monoclinic cobalt(III) oxyfluoride (CoOF) (P2_1, No. 4) by r²SCAN+U => volume of the conventional unit cell 184.7 Å³, number of formula units Z 6
orthorhombic Fe2CoCu (Pmmm, No. 47) by PET-OMat-S (machine-learned potential) => conventional cell volume (4 atoms) 45.72 Å³
In2Ga3P2As3 (Imm2) by HSEsol => volume of the unit cell 466.5 Å³, number of formula units Z 2
tetragonal KPt4Sn2 (I4/mcm, No. 140) by PBE => unit cell volume (28 atoms) 592.8 Å³, volume per atom 21.17 Å³
Ti4AlN3 (P63/mmc) by PBE => conventional cell volume 182.3 Å³, number of atoms in the cell 16, volume per atom 11.39 Å³
corundum-type titanium sesquioxide by PBEsol => unit cell volume (hexagonal axes) 306.0 Å³, number of formula units Z 6
cubic copper(I) tetrathiophosphate (Cu3PS4) (P-43m, No. 215) by r2SCAN => unit cell volume 137.3 Å³, number of formula units Z 1, volume per atom 17.17 Å³
monoclinic Ta5Nb4Pd2 (C2/m, No. 12) by r2SCAN => conventional cell volume (Z = 2) 384.3 Å³
rhombohedral Cs4MgP2 (R-3m, No. 166) by r2SCAN => volume of the unit cell (hexagonal axes, 21 atoms) 974.0 Å³, volume per atom 46.38 Å³
MgRh6As4 (P-6m2) by PBE => cell volume V (11 atoms) 170.5 Å³
orthorhombic AgCu2PS4 (Pmn2_1, No. 31) by HSE06 => unit-cell volume 302.2 Å³, number of atoms in the cell 16
Cs2ThSnS4 (P2/m) by HISS+SOC => unit-cell volume (Z = 1) 250.7 Å³
orthorhombic Mn2Pt3Au3 (Pmmm, No. 47) by SOGGA11 => unit-cell volume 127.2 Å³, number of atoms in the cell 8
monoclinic InGa3P2As2 (Cm, No. 8) by GFN1-xTB (tight binding) => unit-cell volume 377.5 Å³, number of formula units Z 2
cubic BaMnIn3 (Pm-3m, No. 221) by HSE06 (remark: doubtful) => unit cell volume (5 atoms) 144.3 Å³, volume per atom 28.87 Å³
orthorhombic Cs2P3 (Fmmm, No. 69) by r2SCAN => unit cell volume (40 atoms) 1453 Å³, volume per atom 36.33 Å³